Computed values

According to DFT (PBEsol), NbNi<sub>4</sub> (R-3m) has a polycrystalline shear wave velocity of 2.494 km/s and a Debye temperature from elastic constants of 366.0 K. At the DD-RSH-CAM level, a N-on-Zn antisite in Zn<sub>2</sub>GaPN<sub>4</sub> (I-4) (at (0, 0, 0), Wyckoff 2a) (remark: further charges may be stable) shows a trap level E<sub>t</sub> − E<sub>v</sub> (+3/+2) of 0.07 eV, a trap depth E<sub>c</sub> − E<sub>t</sub> (+3/+2) of 4.39 eV, a trap level E<sub>t</sub> − E<sub>v</sub> (+2/+1) of 0.49 eV, a trap depth E<sub>c</sub> − E<sub>t</sub> (+2/+1) of 3.97 eV, a trap level E<sub>t</sub> − E<sub>v</sub> (+1/0) of 1.59 eV and a trap depth E<sub>c</sub> − E<sub>t</sub> (+1/0) of 2.87 eV. At the DFT (r2SCAN) level, Ti4N3 (I4/mmm) shows an unscreened plasma energy of the conduction electrons of 3.90 eV, a minimum Drude plasma frequency over polarization directions of 3.48 eV, a lowest plasmon excitation energy of 12.57 eV, a plasmonic figure of merit −ε′/ε″ at 633 nm of 0.30, an opaque-surface solar absorptance α<sub>sol</sub> of 39 % and a VLT (10 nm film) of 26 %. At the DFT (PBEsol) level, Hf4PtRh (P4/mmm) shows a minimum optical phonon frequency ω<sub>min</sub> at the Γ point (imaginary modes negative) of 60.34 cm⁻¹, a ρ<sub>ph</sub>(300 K) in the ab plane of 23.09 uOhm cm, a ρ<sub>c</sub> (phonon-limited, 300 K) of 28.77 uOhm cm, a λ of 0.461 and an electronic mean free path ℓ at 300 K of 5.171 nm. At the DFT (r2SCAN) level, ScFe<sub>4</sub>P<sub>2</sub> (P4<sub>2</sub>/mnm) shows a formation energy from the elements of -0.61 eV atom⁻¹. At the SCAN+rVV10 level, Sc<sub>2</sub>N (R-3m) shows a formation energy from the elements of -1.47 eV atom⁻¹. According to DFT (r2SCAN), amorphous Ge<sub>30</sub>As<sub>11</sub>Se<sub>52</sub>S<sub>7</sub> (at.%) (remark: a learned potential made the glass) has a static relative permittivity ε<sub>r</sub> of 9.491. At the DFT (r2SCAN) level, La<sub>2</sub>Fe<sub>5</sub>Si<sub>4</sub> (Fmmm) shows a site-resolved magnetic moment (La) of -0.07 μB. According to HSE06 with spin–orbit coupling, electrons in rhombohedral CsGeBr3 (R3m) has a Seebeck coefficient α for a doping density of 1e+18/cm³ at 300 K of -331 μV/K, a Seebeck coefficient α for a doping density of 1e+19/cm³ at 300 K of -166 μV/K, a Seebeck coefficient α for a doping density of 1e+20/cm³ at 300 K of -88 μV/K and a Seebeck coefficient α for a doping density of 1e+21/cm³ at 300 K of -38 μV/K. At the PBEsol+DMFT at 600 K with J = 0.57 eV and a fixed double counting, paramagnetic level, low-temperature Mn<sub>4</sub>Al<sub>11</sub> (j: 0.57, double counting: fixed, bands: pbesol, kelvin: 600) shows a band gap of the paramagnetic state from DMFT of 0.0 eV, a DMFT quasiparticle mass enhancement m*/m<sub>b</sub> of 2.01, a coefficient of the T-linear electronic heat capacity per formula unit in DMFT of 50.1 mJ/(mol K²), a max. long-lived local moment m<sub>z</sub> (DMFT, PM phase) of 0.97 μB and a highest DMFT-calculated instantaneous local moment along the quantization axis of 2.06 μB. At the DFT (r2SCAN) level, YHfCo2 (P4/mmm) shows a Fermi-level DOS projected onto Y 4d orbitals (per eV per Y atom) of 0.40, a Fermi-level DOS projected onto Hf 5d orbitals (per eV per Hf atom) of 0.41 and a Fermi-level DOS projected onto Co 3d orbitals (per eV per Co atom) of 0.19. At the vdW-DF2 level, Sc2Zn2Si (C2/m) shows an electronic density of states near the Fermi level (within about 0.4 eV) of 0.689 states/eV per atom. At the r²SCAN+U level, NiIn(BO<sub>3</sub>)<sub>2</sub> (P-1) shows a formation energy from the elements of -2.05 eV atom⁻¹. At the hybrid DFT (HSE06) level, MnCo2Sn (Fm-3m) (+1.5% biaxial strain in the (001) plane) (remark: doubtful) shows a minimum optical phonon frequency ω<sub>min</sub> at the Γ point (imaginary modes negative) of 149.3 cm⁻¹. At the DFT (r2SCAN) level, ScMgPtZn (F-43m) shows a spectral reflectance R(λ) at 450 nm of 36 %, a spectral reflectance R(λ) at 550 nm of 37 %, a spectral reflectance R(λ) at 633 nm of 64 % and a spectral reflectance R(λ) at 650 nm of 68 %. According to DFT (r2SCAN), Am<sub>3</sub>CmV<sub>4</sub>O<sub>16</sub> (C222) has a m<sub>e</sub>* along a of 20 m_e and an electron mass parallel to the b-axis of 30 m_e.